Crystal, Symmetry, Method, Unit-cell volume (24 atoms) [Å³]
Na₂SiO₃, "Cmc2₁, orthorhombic", AM05, 315.4